Compound & Space group & Functional & Result \\
\hline
Mo$_2$GaC MAX phase & P6$_3$/mmc & r2SCAN meta-GGA & unit cell volume (Z = 2) 105.9 Å³ \\
Hf6Pd8Al3Sn3 & P-4m2 & r2SCAN meta-GGA & cell volume (Z = 1) 379.0 Å³ \\
dilanthanum trisulfide & Fddd & HSE06 hybrid DFT & conventional cell volume (Z = 16) 2532 Å³ \\
BaIr2Sb2 & I4/mmm & PET-OMat-S (machine-learned potential) & unit cell volume (Z = 2) 256.9 Å³ \\
B2 CoTi & - & EAM (force field) & unit-cell volume (2 atoms) 28.36 Å³ \\
Mn$_5$Si$_3$O$_{12}$ & I4$_1$/acd & r²SCAN+U & unit-cell volume (Z = 8) 1658 Å³; volume per atom 10.36 Å³ \\
Sc$_3$InSe$_6$ & Fdd2 & r²SCAN+rVV10 & volume of the unit cell (Z = 8) 1958 Å³ \\
anti-Ruddlesden-Popper Ca$_4$Sb$_2$O & - & DFT-LDA & unit cell volume 335.0 Å³; number of atoms in the cell 14 \\